Simulation summary

| compound | symmetry | case | theory | electronic specific heat coefficient [mJ/(mol K²)] |
|---|---|---|---|---|
| Ba2Mo2NO5 | P4/mmm | - | PBEsol+DMFT | 9.58 |
| Pd2AuTe6 | P-31m | - | PBEsol+DMFT | 11.511 |
| Ni2Co3CuTa2 | Cmmm, no. 65 | - | PBEsol+DMFT | 5.288 |
| Fe4NbZr | F-43m, no. 216 | - | PBEsol+DMFT | 45.786 |
| TiAu2In | P4/mmm | - | PBEsol+DMFT | 13.896 |
| (100) Ni2La3N3P2 surface | I4/mmm, no. 139 | 3.8 Å film | PBEsol+DMFT | 21.25 |
| Pb5CoGd | P4/mmm, no. 123 | +2% biaxial strain in the (001) plane, other dimensions held | PBEsol+DMFT | 19.887 |
| Pd2Mo3V3 | R32, no. 155 | - | PBEsol+DMFT | 35.536 |
| Rh4CaP3 | P4/mmm, no. 123 | - | PBEsol+DMFT | 8.232 |
| L21 GaCo2Ta | - | - | PBEsol+DMFT | 20.632 |
| CrHfN | P4/nmm, no. 129 | +1% uniaxial strain along [001] | PBEsol+DMFT | 4.956 |
| Co3PdMn2 | Amm2 | - | PBEsol+DMFT | 53.082 |
| NbAu4 | I4/m | -1.6% uniaxial strain along [001] | PBEsol+DMFT | 16.445 |
| CuCo6Ta | P4/mmm, no. 123 | +3% uniaxial strain along [001], other dimensions held | PBEsol+DMFT | 89.68 |
| Co2WTa3 | Fmm2, no. 42 | -0.75% biaxial strain in the (001) plane | PBEsol+DMFT | 12.918 |
| NiCuCo10 | Cm, no. 8 | - | PBEsol+DMFT | 194.5 |
| AuTi4SiN2 | P-6m2, no. 187 | - | PBEsol+DMFT | 10.032 |
| Ti4Co3Pd | C2/m | - | PBEsol+DMFT | 34.920 |
| D022 Pt3V | I4/mmm, no. 139 | - | PBEsol+DMFT | 17.412 |
| Al2PtRh | Fm-3m, no. 225 | - | PBEsol+DMFT | 6.092 |
| CrWSi2C4 | P3m1, no. 156 | - | PBEsol+DMFT | 21.864 |
| NiCoPt4 | P4/nmm, no. 129 | +4.5% shear strain between [110] and [001] | PBEsol+DMFT | 68.64 |
| PdAgSrGe2 | I-4m2, no. 119 | - | PBEsol+DMFT | 5.130 |
| CuTi2 | I4/mmm, no. 139 | - | PBEsol+DMFT | 3.939 |